When Sr₂MnTaO₆ [I4/m, No. 87] is calculated with r2SCAN, the conventional cell volume (Z = 2) is 249.6 Å³ and the volume per atom is 12.48 Å³. We ran r2SCAN on Fe₂AlSn [P6/mmm, No. 191] and found that its cell volume V is 396.7 Å³ and its number of atoms in the cell is 24. When B₄Al₂PSb₅ [P3m1, No. 156] is calculated with LDA, the unit-cell volume is 233.6 Å³, the number of formula units Z is 1 and the volume per atom is 19.47 Å³. We ran r2SCAN on Sc₄ZrN₂ [C2/m, No. 12] and found that its unit-cell volume is 2117 Å³ and its number of formula units Z is 18. We ran r²SCAN+rVV10 on NaCuSiS₃ [P2₁, No. 4] and found that its unit-cell volume is 240.8 Å³, its number of atoms in the cell is 12 and its volume per atom is 20.07 Å³. We ran PBEsol on B₅N₂P₂Sb [R3m, No. 160] and found that its cell volume (hexagonal axes, 30 atoms) is 310.1 Å³. We ran r2SCAN on LaCoCu₂ [R3m, No. 160] and found that its volume of the unit cell (hexagonal axes, Z = 3) is 215.9 Å³. We ran PET-OMat-S (machine-learned potential) on tetragonal PbTiO3 [P4mm] and found that its unit cell volume is 70.22 Å³ and its number of atoms in the cell is 5. We ran rev-vdW-DF2 on CuSiTe₃ [P-31m, No. 162] and found that its unit cell volume is 259.4 Å³, its number of atoms in the cell is 10 and its volume per atom is 25.94 Å³. We ran r²SCAN+U on La2Cu2O5 [P2/c] and found that its unit cell volume is 236.7 Å³ and its number of atoms in the cell is 18. When Cu₂HgSiTe₂Se₂ [C2, No. 5] is calculated with r²SCAN+rVV10, the conventional cell volume is 396.5 Å³ and the number of atoms in the cell is 16. We ran r2SCAN on BaPb₄Te₅ [Immm, No. 71] and found that its cell volume V (Z = 2) is 735.6 Å³ and its volume per atom is 36.78 Å³. When Ti₄FeZn [P4/mmm, No. 123] is calculated with HSE06, the cell volume is 90.29 Å³, the number of atoms in the cell is 6 and the volume per atom is 15.05 Å³. We ran r²SCAN+rVV10 on Tl2BaPbCl6 [P21/c] and found that its unit cell volume is 644.4 Å³ and its number of atoms in the cell is 20. We ran GFN1-xTB (tight binding) on Sn2Si6C7Ge [P3m1] and found that its volume of the conventional unit cell (Z = 1) is 205.8 Å³. We ran PBEsol on potassium hexafluoroaluminate (K₃AlF₆) [I4/m, No. 87] and found that its volume of the unit cell is 308.3 Å³ and its number of atoms in the cell is 20. When La5Se4S [I4/mmm] is calculated with r2SCAN, the conventional cell volume (20 atoms) is 557.9 Å³. We ran r²SCAN+SOC on TaNbB4 [P6/mmm] and found that its unit cell volume (6 atoms) is 55.02 Å³. We ran vdW-DF-cx on ThPa₂Te₃ [Cmcm, No. 63] and found that its unit cell volume (24 atoms) is 653.3 Å³. When palladium (Pd) is calculated with MEAM (force field), the volume of the unit cell (4 atoms) is 58.82 Å³. We ran PBEsol on CsKP₂O₄ [C2, No. 5] and found that its unit-cell volume is 298.8 Å³ and its number of formula units Z is 2. We ran PBEsol on Sn₃NiN [Cmcm, No. 63] and found that its volume of the unit cell is 341.2 Å³, its number of atoms in the cell is 20 and its volume per atom is 17.06 Å³. We ran r²SCAN+U on PuGeF₇ [P2₁, No. 4] and found that its unit cell volume is 260.3 Å³ and its number of atoms in the cell is 18. We ran spline MEAM (force field) on type-VIII clathrate silicon and found that its unit cell volume (46 atoms) is 1012 Å³. We ran HSE06 on TaRuRhAl [I-4m2, No. 119] and found that its unit cell volume is 116.4 Å³ and its number of atoms in the cell is 8. When Zr₃Ti₂Zn₃ [P6₃/mcm, No. 193] is calculated with r2SCAN, the unit cell volume is 287.5 Å³ and the number of atoms in the cell is 16. We ran PET-OMat (a learned potential that was trained on PBE), at its own relaxed structure and not DFT's on orthorhombic chromium monoboride and found that its cell volume (8 atoms) is 66.64 Å³. When Rb₄SeS₅ [Cm, No. 8] is calculated with PET-MAD-S 1.6 (machine-learned potential), the conventional cell volume is 620.7 Å³, the number of formula units Z is 2 and the volume per atom is 31.04 Å³. When Sn₂GeC₉ [P3m1, No. 156] is calculated with PBEsol, the unit cell volume (Z = 1) is 114.5 Å³. When PbSnS₂ [R-3m, No. 166] is calculated with r2SCAN, the unit cell volume (hexagonal axes, Z = 3) is 307.9 Å³ and the volume per atom is 25.66 Å³. We ran PBEsol on Ga₂AlPAs₂ [Imm2, No. 44] and found that its unit cell volume is 262.6 Å³ and its number of atoms in the cell is 12. When chalcopyrite silver gallium telluride is calculated with PBEsol, the unit cell volume is 477.4 Å³, the number of atoms in the cell is 16 and the volume per atom is 29.84 Å³.